Crystal & Symmetry & Method & Result \\
\hline
Cs4MnSe4 & Ccce & r²SCAN+rVV10 & hull distance 89 meV atom⁻¹; cohesive energy of the solid 3.10 eV per atom; electronic density of states at the Fermi level N(E_F) 0.15 per eV per atom; bare Sommerfeld coefficient 3.24 mJ/(mol K²); ρ 4.21 g cm⁻³ \\
La3Ni7Al2 & R-3m & DFT (r2SCAN) & hull distance 35 meV atom⁻¹; cohesive energy of the solid 4.69 eV per atom; electronic density of states at the Fermi level N(E_F) 0.54 per eV per atom; bare Sommerfeld coefficient 15.2 mJ/(mol K²); ρ 7.63 g cm⁻³ \\
cubic TiFeIrGe (titanium iron iridium germanide) & F-43m & DFT (r2SCAN) & hull distance 75 meV atom⁻¹; cohesive energy of the solid 5.60 eV per atom; electronic density of states at the Fermi level N(E_F) 0.30 per eV per atom; bare Sommerfeld coefficient 2.80 mJ/(mol K²); ρ 11.24 g cm⁻³; SOC-corrected formation energy -0.501 eV per atom \\
tetragonal Ag-In compound AgIn2 & I4_1/amd & DFT (r2SCAN) & hull distance 43 meV atom⁻¹; cohesive energy of the solid 2.58 eV per atom; electronic density of states at the Fermi level N(E_F) 0.37 per eV per atom; bare Sommerfeld coefficient 2.61 mJ/(mol K²); ρ 8.30 g cm⁻³ \\
triclinic Fr2Cl13 (francium chloride) & P-1 & r²SCAN+rVV10 & hull distance 86 meV atom⁻¹; electronic density of states at the Fermi level N(E_F) 0.08 per eV per atom; bare Sommerfeld coefficient 2.9 mJ/(mol K²); ρ 3.12 g cm⁻³; SOC-corrected formation energy -0.715 eV per atom \\
hexagonal Y4GaN2S & P-6m2 & DFT (r2SCAN) & hull distance 119 meV atom⁻¹; cohesive energy of the solid 5.61 eV per atom; electronic density of states at the Fermi level N(E_F) 0.38 per eV per atom; bare Sommerfeld coefficient 7.12 mJ/(mol K²); ρ 5.35 g cm⁻³ \\
Ba8RhPtAu2 & P2/m & DFT (r2SCAN) & hull distance 0.0 meV atom⁻¹; cohesive energy of the solid 3.39 eV per atom; electronic density of states at the Fermi level N(E_F) 0.47 per eV per atom; bare Sommerfeld coefficient 13.4 mJ/(mol K²); ρ 5.44 g cm⁻³; SOC-corrected formation energy -0.519 eV per atom \\
tetragonal Mg-Ta-Rh compound MgTa4Rh5 & P4/mmm & DFT (r2SCAN) & hull distance 52 meV atom⁻¹; cohesive energy of the solid 6.59 eV per atom; electronic density of states at the Fermi level N(E_F) 0.78 per eV per atom; bare Sommerfeld coefficient 18.4 mJ/(mol K²); ρ 13.52 g cm⁻³; SOC-corrected formation energy -0.516 eV per atom \\
rhombohedral Y2Ru3Si (yttrium ruthenium silicide) & R-3m & DFT (r2SCAN) & hull distance 58 meV atom⁻¹; cohesive energy of the solid 5.84 eV per atom; electronic density of states at the Fermi level N(E_F) 0.81 per eV per atom; bare Sommerfeld coefficient 11.40 mJ/(mol K²); ρ 8.14 g cm⁻³ \\
Nb6PtIn & Pm-3 & DFT (r2SCAN) & hull distance 35 meV atom⁻¹; cohesive energy of the solid 6.08 eV per atom; electronic density of states at the Fermi level N(E_F) 1.54 per eV per atom; bare Sommerfeld coefficient 28.96 mJ/(mol K²); ρ 10.04 g cm⁻³; SOC-corrected formation energy -0.253 eV per atom \\
trigonal Ta-Mn-Ga compound Ta3Mn8Ga & P3m1 & DFT (r2SCAN) & hull distance 60 meV atom⁻¹; cohesive energy of the solid 4.44 eV per atom; electronic density of states at the Fermi level N(E_F) 0.58 per eV per atom; bare Sommerfeld coefficient 16.4 mJ/(mol K²); ρ 10.62 g cm⁻³; SOC-corrected formation energy -0.066 eV per atom \\
Hf2Ni5Cu2 & C2/m & DFT (r2SCAN) & hull distance 40 meV atom⁻¹; cohesive energy of the solid 5.23 eV per atom; electronic density of states at the Fermi level N(E_F) 0.55 per eV per atom; bare Sommerfeld coefficient 11.61 mJ/(mol K²); ρ 11.27 g cm⁻³; SOC-corrected formation energy -0.364 eV per atom \\